Within DFT (r2SCAN), BaAu2Ga (Pmmn) is found to have a free-carrier plasma energy without interband screening of 4.30 eV, a minimum unscreened ħω_p over polarizations of 1.35 eV, a position of the lowest plasmon resonance of 8.12 eV, a plasmonic quality factor −ε1/ε2 at 633 nm of 0.46 and a total solar absorptance of an opaque surface of 39 %.

GeRuS (Pmn21) was studied in DFT (r2SCAN), where its CBM effective mass equals 1.50 m₀.